PBEsol gives cubic KTlGeCl6 (F-43m) a unit cell volume (36 atoms) of 901.8 Å³.

AM05 gives tetragonal BaMn2As2 (I4/mmm) a unit cell volume of 209.5 Å³ and a number of atoms in the cell of 10.